DFT results

According to HSEsol, In₃AlP₄ (space group P4̄3m, cubic) has a unit cell volume of 189.6 Å³ and a number of atoms in the cell of 8.
According to r2SCAN+U, MnHfN₂ (space group P3m1, trigonal) has a unit cell volume (4 atoms) of 50.00 Å³.
According to r²SCAN, Mg3As2 (space group R32) has a unit cell volume (hexagonal axes) of 354.1 Å³ and a number of atoms in the cell of 15.
At the PBE+U level, BaHoVO₄ (space group Aem2, orthorhombic) shows a unit cell volume of 397.3 Å³ and a number of atoms in the cell of 28.
At the r²SCAN level, Zr₂Sn (space group Pnma, orthorhombic) shows a unit cell volume (12 atoms) of 268.1 Å³ and a volume per atom of 22.34 Å³.
At the r²SCAN level, Ba₂PtPdGa₆ (space group R3̄m, rhombohedral) shows a unit cell volume (hexagonal axes, 30 atoms) of 672.3 Å³.
According to rev-vdW-DF2, Ge4SSe7 (space group P3m1) has a unit cell volume of 270.9 Å³ and a number of atoms in the cell of 12.
According to r²SCAN, K2AgNbO4 (space group Pmm2) has a unit cell volume of 129.0 Å³ and a number of formula units Z of 1.